{"formula": "Cs3NaZn2Cl8", "sg": "P-3m1", "xc": "HSE", "calculated direct gap E_g^dir [eV]": 6.11, "calculated E_g (with SOC) [eV]": 6.07}